CaCuOS in P63mc, #186 was studied in MACE-MPA-0 (machine-learned potential) (remark: without LO-TO splitting), where its highest zone-center phonon frequency equals 422 cm⁻¹.
Within r2SCAN+rVV10, C11H20N2O4 in P-1, #2 is found to have an electron density of states mass of 1.6 m_e, an effective density of conduction states at 300 K of 5.1e+19 per cm³, a distance to the next conduction band of 0.20 eV, a hole mass of 6.7 m_e, a hole density of states mass of 5.4 m_e and an effective density of valence states at 300 K of 3.1e+20 per cm³.